Calculated properties

| Compound | Symmetry | Theory | Result |
|---|---|---|---|
| ordered Mg0.8Zn0.2O | Immm, #71 | LDA | unit cell volume (20 atoms) 181.9 Å³ |
| SrMgGa2 | Fm-3m, #225 | HSE | unit cell volume (Z = 4) 380.0 Å³ |
| NbAgNi4 | F-43m, #216 | GGA-PBEsol | unit cell volume 294.5 Å³; number of formula units Z 4 |
| TiSiO4 | R3m, #160 | SevenNet-0 (machine-learned potential) | unit cell volume (hexagonal axes) 1486 Å³; number of atoms in the cell 72 |
| PrNiSi | P4/nmm, #129 | SevenNet-0 (machine-learned potential) | unit cell volume (6 atoms) 116.9 Å³ |
| Sn2GeSeTe2 | P3m1, #156 | PET-MAD-S 1.6 (machine-learned potential) | unit cell volume 179.2 Å³; number of atoms in the cell 6 |
| Hf2RuRh | P4/mmm, #123 | PET-OMat-S (machine-learned potential) | unit cell volume 68.85 Å³; number of formula units Z 1 |
| GdY2Rh2PdTl3 | Amm2, #38 | r²SCAN | unit cell volume 393.1 Å³; number of atoms in the cell 18 |